At the r2SCAN level, the (0001) face of hexagonal zirconium tin nitride (Zr₅Sn₃N) (P6₃/mcm, #193) shows a work function of 3.27 eV.